[r2SCAN+rVV10] PtCoO2 (01-12) on LiPb (11-20): work of separation = 2.07 J/m², shortest distance across = 1.93 Å, contact potential = 1.21 eV
[r²SCAN] Mn5Sn7 [No. 107], (101) surface plane, outermost layer a half-occupied layer of Sn, subsurface Sn and, on the other side, outermost layer a half-occupied layer of Sn, subsurface Mn: mean surface energy = 0.71 J/m², mean tensile surface stress averaged over directions = 0.8 N/m